Computed values

At the r²SCAN+rVV10 level, Ca4AsBr5 (C2/m, No. 12) shows a number of 4s electrons per arsenic atom in filled states of 1.8, an arsenic 4s band centre (filled states only, valence band top at zero) of -9.09 eV, a number of 4p electrons per arsenic atom in filled states of 5.1, an arsenic 4p band centre (filled states only, valence band top at zero) of -0.85 eV, a number of 4p electrons per bromine atom in filled states of 5.7 and a bromine 4p band centre (filled states only, valence band top at zero) of -3.68 eV.
According to r²SCAN+rVV10, La3Ba5Te8 (R-3m, No. 166) has a number of 5p electrons per barium atom in filled states of 6.0, a barium 5p band centre (filled states only, Fermi level at zero) of -14.59 eV, a number of 5d electrons per lanthanum atom in filled states of 2.1, a number of 4f electrons per lanthanum atom in filled states of 0.2, a lanthanum 4f band centre (filled states only, Fermi level at zero) of -2.56 eV and a number of 5s electrons per tellurium atom in filled states of 1.8.